Simulation summary

We ran PBEsol+DMFT on HfZr2TiN2 (space group Pm) and found that its Sommerfeld coefficient γ is 7.932 mJ/(mol K²).